DFT results

crystal, symmetry, functional, cutoff MFP giving half of the total lattice thermal conductivity at 300 K by the BTE with the HSE06 hybrid functional [nm], 4ph share of the total scattering rate of heat-carrying phonons at 300 K (HSE06 phonon BTE) [%]
V2SrO5, "Pmmn, No. 59", HSE06 hybrid DFT, 23.7, 6.6